Crystal & Space group & System & Theory & Remark & Result & measured \\
\hline
amorphous InGaZnO₄ & - & As incorporated on the Ga site (As(Ga)), average over sites & HSE06 hybrid DFT & this method failed its lab check; a learned potential made the glass; often metastable & (+2/+1) thermodynamic transition level above the valence band edge 2.93 eV; (+2/+1) thermodynamic transition level below the conduction band edge -0.17 eV & - \\
Pr2Be2GeO7 & P-421m & (201) surface, ending in 2 O over O, from the bulk band edges & HSE06 hybrid DFT & 4f levels left out & E_vac − E_VBM 7.07 eV & - \\
FeMoO₃ & R3̄ & - & r²SCAN+U & - & calculated min. direct gap 1.17 eV & - \\
TiMoC₂ & R3̄m & - & r2SCAN meta-GGA & - & attenuation length at a wavelength of 30.4 nm from time-dependent DFT 8.7 nm; attenuation length at a wavelength of 58.4 nm from time-dependent DFT 5.4 nm; TD-DFT reflectivity R at λ = 30.4 nm 1.88 %; TD-DFT reflectivity R at λ = 58.4 nm 30.2 % & - \\
Bi₂MgS₄ & R3̄m & - & r²SCAN+rVV10 & - & formation enthalpy -0.76 eV per atom & - \\
Zr6NiSb2 & P-62m & - & r2SCAN meta-GGA & - & (ρλ)_max (worst transport axis) 56.1 ×10⁻¹⁶ Ω m² & - \\
anti-bixbyite Mg₃P₂ & - & hole self-trapping & r2SCAN meta-GGA & no self-trapped carrier was found & trapping energy 0.00 eV & - \\
NaMgRhH₆ & F4̄3m & - & HSE06+BSE & - & optical gap (lowest bright exciton) 3.937 eV; index of refraction at 589 nm (excitons included) 2.311 & - \\
beta-Ga2O3 & C2/m & - & HSE06 with spin-orbit coupling where it matters, over all directions & - & average electron effective mass 0.28 m₀ & electron mass = 0.28 m_e (β) \\
SrCu₂SiS₄ & I4̄2m & - & r2SCAN meta-GGA & - & effective mass of holes in the a–b plane 0.85 m₀; hole effective mass along c 0.78 m₀ & - \\
MgCu₂Si₂ & I4/mmm & - & r2SCAN meta-GGA & metallic, and in good metals electrons carry most of the heat & bulk/shear modulus ratio 3.61; longitudinal sound velocity 5.68 km/s; sound velocity v_T (shear mode) 2.56 km/s; average speed of sound 2.88 km/s; T_Debye 349 K; minimal lattice thermal conductivity (k_min) 0.99 W/mK & - \\
amorphous Hf₁₆.₂Y₁₁.₄Al₉.₂O₆₃.₂ & - & - & r²SCAN+rVV10 & a learned potential made the glass & specific heat capacity in the harmonic approximation at 500 K 0.429 J/g·K; specific heat capacity in the harmonic approximation at 600 K 0.444 J/g·K & - \\
SrHfO₃ & Cmcm & (001) plane strained biaxially by +3% & r2SCAN meta-GGA & - & strain energy 21.89 meV per atom; average in-plane stress (tensile positive) 8.280 GPa & - \\
LaCuAl₂Ga & I4mm & biaxially strained by +3% in the (001) plane, cell otherwise fixed & r2SCAN meta-GGA & - & lowest optical-branch frequency at the BZ center (negative for an imaginary mode) 96.21 cm-1 & - \\
Zr8Te2S & C2/m & - & r2SCAN meta-GGA & - & unscreened free-electron (Drude) plasma energy 2.42 eV; minimum unscreened plasma energy over polarizations 1.92 eV; lowest plasmon excitation energy 17.90 eV; solar absorptivity of the opaque material 43 %; light transmittance τ_v of a 10 nm layer 23 %; hyperbolic spectral bandwidth Δ(ħω) 0.00 eV & - \\
Y₂MnPdC & P4/mmm & - & r2SCAN meta-GGA & - & unscreened free-electron (Drude) plasma energy 3.22 eV; minimum unscreened plasma energy over polarizations 2.76 eV; lowest plasmon excitation energy 7.00 eV; localized surface plasmon resonance quality factor −ε_1/ε_2 at 633 nm 0.09; solar absorptivity of the opaque material 49 %; light transmittance τ_v of a 10 nm layer 40 % & - \\
C2/m Ga2O3(100) on Fm-3m MgO(100) & - & - & HSE06 hybrid DFT & this method missed its lab check & valence band offset (Ga₂O₃ relative to MgO) -0.67 eV; conduction band offset (Ga₂O₃ relative to MgO) -3.17 eV & - \\
CsPuGeS₃ & P2₁/m & - & r²SCAN+rVV10 shifted to the HSE06 gap & - & calculated absorption onset relative to the band gap 0.21 eV; optical absorption coefficient for vertical transitions at a wavelength of 589 nm 3.7 per μm; ideal solar cell efficiency for a 0.5 μm thick absorber with direct absorption only 26.6 % & - \\
Cr₂NiRh & P4/mmm & - & r2SCAN meta-GGA & - & principal EFG component V_zz at the Cr site 1.15 ×10²¹ V/m²; Cr-site field-gradient asymmetry parameter 0.49; size of the Cr NMR quadrupolar coupling C_Q 4.19 MHz; frequency of the uppermost Cr NQR line 2.18 MHz; principal EFG component V_zz at the Ni site 0.55 ×10²¹ V/m²; Ni-site field-gradient asymmetry parameter 0.00 & - \\
La₃Pd₂Cu₄ & C2/m & - & r2SCAN meta-GGA & - & La-5d N(E_F) per eV per La atom 1.12; La-4f N(E_F) per eV per La atom 0.10; Pd-4d N(E_F) per eV per Pd atom 0.14; Cu-3d N(E_F) per eV per Cu atom 0.081 & - \\
Y₂CoIn & P4/mmm & - & r2SCAN meta-GGA & - & principal EFG component V_zz at the Y site 1.02 ×10²¹ V/m²; Y-site field-gradient asymmetry parameter 0.00; principal EFG component V_zz at the Co site 2.95 ×10²¹ V/m²; Co-site field-gradient asymmetry parameter 0.00; size of the Co NMR quadrupolar coupling C_Q 30.0 MHz; frequency of the uppermost Co NQR line 6.43 MHz & - \\
La3CoWO6S3 & P63/m & Mg on La's site & r²SCAN with HSE06 band edges & further charges may be stable & (0/-1) thermodynamic transition level above the valence band edge 0.60 eV; (0/-1) thermodynamic transition level below the conduction band edge 1.38 eV & - \\
Zr6MnAl2 & P-62m & - & r2SCAN meta-GGA & - & intraband plasma frequency 2.41 eV; root-mean-square Fermi velocity 2.26 ×10⁵ m/s; ρλ 20.9 ×10⁻¹⁶ Ω m²; minimum plasma frequency 1.86 eV; maximum plasma frequency 3.23 eV; electrical resistivity times electron mean free path (ρ·λ) for transport along the best axis 13.2 ×10⁻¹⁶ Ω m² & - \\
Ni₆SiO₈ & Fm3̄m & temperature: 300 & HSE06 hybrid DFT & without scattering by spins & lattice thermal conductivity along the most conductive direction at room temperature from the Boltzmann transport equation with HSE06 15.31 W/mK; directionally averaged lattice thermal conductivity κ_L of the isotopically pure crystal at room temperature from the HSE06 phonon BTE 15.56 W/mK; BTE-calculated a-axis lattice thermal conductivity κ_L at room temperature at the HSE06 level 15.31 W/mK; bb component of the lattice thermal conductivity tensor at room temperature (BTE with HSE06 force constants) 15.31 W/mK; c-axis lattice thermal conductivity at room temperature from the Boltzmann transport equation with HSE06 15.31 W/mK & - \\